First-principles data

orthorhombic Mo2AsP [Pmn21, No. 31] by PET-MAD-S 1.6 (machine-learned potential) -> unit cell volume 123.4 Å³, number of formula units Z 2, volume per atom 15.43 Å³
rhombohedral Rb2IBr [R-3m, No. 166] by r2SCAN+rVV10 -> conventional cell volume (hexagonal axes) 530.5 Å³, number of formula units Z 3
tetragonal CoCuSn4 [P4/mmm, No. 123] by LAK -> conventional cell volume 130.9 Å³, number of atoms in the cell 6, volume per atom 21.82 Å³
Fe6Co4NiPt [C2/m] by DFT-PBE -> cell volume (24 atoms) 289.8 Å³
zinc-blende GaN [F-43m] by BEEF-vdW -> unit cell volume (Z = 4) 95.20 Å³
Cs3GaF7 [P4/mbm] by DFT-r2SCAN -> unit cell volume 435.2 Å³, number of formula units Z 2
tetragonal Be2AlPN4 [I-4, No. 82] by DFT-HSE06 -> unit cell volume (Z = 2) 133.6 Å³
AuAlZr2O6 [Pmm2] by SevenNet-0 (machine-learned potential) -> cell volume V 151.2 Å³, number of formula units Z 1
Al2TeSe [P-6m2] by r2SCAN+D3(BJ) -> unit cell volume 224.0 Å³, number of atoms in the cell 8, volume per atom 28.00 Å³
orthorhombic TiRuNi3Al3 [Amm2, No. 38] by DFT-r2SCAN -> unit cell volume 201.0 Å³, number of atoms in the cell 16
trigonal Hg3SeTe2 [P-3m1, No. 164] by optB88-vdW -> volume of the unit cell (Z = 1) 164.6 Å³
rhombohedral MgAl4As4Se [R3m, No. 160] by DFT-r2SCAN -> cell volume V (hexagonal axes, Z = 3) 704.8 Å³
trigonal In2GaAlAs4 [P3m1, No. 156] by DFT-PBEsol -> unit-cell volume 203.4 Å³, number of atoms in the cell 8, volume per atom 25.43 Å³
orthorhombic LaPdIn2Si [Imm2, No. 44] by r2SCAN+SOC -> volume of the conventional unit cell 221.9 Å³, number of atoms in the cell 10
LiC5H3O2N4·2H2O [P1] by r2SCAN+rVV10 -> unit cell volume (Z = 1) 186.7 Å³
PbSi2C2Sn [P3m1] by DFT-PBEsol -> volume of the unit cell 99.07 Å³, number of atoms in the cell 6, volume per atom 16.51 Å³
Cs3RbSe2 [P-4m2] by optPBE-vdW -> volume of the unit cell 295.1 Å³, number of atoms in the cell 6
monoclinic Ca2RhGa2 [C2/m, No. 12] by DFT-r2SCAN -> volume of the unit cell 443.8 Å³, number of atoms in the cell 20, volume per atom 22.19 Å³
TmTaB4 [P6/mmm] by DFT-r2SCAN -> conventional cell volume 60.30 Å³, number of formula units Z 1
KNa2Li2Bi4 [P4/mmm] by r2SCAN+rVV10 -> conventional cell volume 479.0 Å³, number of atoms in the cell 18
tetragonal Si2C [I-4m2, No. 119] by SOGGA11 -> cell volume V (Z = 4) 153.5 Å³
orthorhombic MoPAs [Cmc21, No. 36] by MACE-MPA-0 (machine-learned potential) -> unit cell volume (12 atoms) 186.6 Å³
tetragonal MnIr4 [I4/m, No. 87] by DFT-r2SCAN -> unit cell volume (Z = 2) 140.2 Å³
monoclinic Ga2InAs2Sb [Cm, No. 8] by PBE+D3 -> unit cell volume (Z = 2) 327.5 Å³